First-principles data

VPt2S6 (space group P-3m1) | PBEsol+DMFT | Sommerfeld coefficient γ 37.017 mJ/(mol K²)
AlB2-type MoB2 | PBEsol+DMFT | Sommerfeld coefficient γ 4.095 mJ/(mol K²); vs experiment: MoB2 (phase not stated): Sommerfeld coefficient = 3.39 mJ/(mol K²)